[r2SCAN] Ca2Al2O5 (Ima2), (411) surface (remark: may be polar): surface energy = 1.7 J m⁻²
[PBEsol] hexagonal LiO, (11-20) in-plane biaxial strain of -1%: static dielectric constant = 9
[r2SCAN] tetragonal Hf2ZrGeO8 (I-42m, No. 121): formation enthalpy = -3.3 eV atom⁻¹
[r2SCAN] tetragonal TiPdZn6 (P4/mmm, No. 123): shear modulus μ = 58.6 GPa, modulus of elasticity = 151 GPa, Poisson's ratio ν = 0.29, mass per unit volume = 8.00 g cm⁻³, inverse volume compressibility = 121 GPa, A^U = 0.69